CaYCuAl (F-43m) | HSE06 | volume of the unit cell: 377.5 Å³ | number of formula units Z: 4
ScAgF4 (#14) | PET-MAD-S 1.6+D3(BJ) (machine-learned potential) | unit cell volume (12 atoms): 168.2 Å³
Cd3Zn3SSe5 (P3m1) | Stillinger-Weber (force field) | cell volume V (Z = 1): 295.2 Å³ | volume per atom: 24.60 Å³
CsSnClI2 (#47) | PBEsol | cell volume V: 203.2 Å³ | number of atoms in the cell: 5
Hf3Ir (#223) | LAK | conventional cell volume: 158.0 Å³ | number of formula units Z: 2
C3Si (#115) | RPBE | volume of the unit cell (4 atoms): 32.92 Å³ | volume per atom: 8.230 Å³
SrRuPb2O6 (P21/c) | PBEsol | unit cell volume (Z = 2): 287.9 Å³
LiGaS2 (#160) | PBEsol | unit-cell volume (hexagonal axes): 235.6 Å³ | number of atoms in the cell: 12